First-principles data

BiInSe2 (C2) was studied in r2SCAN+rVV10, where its unit cell volume (Z = 8) equals 1005 Å³.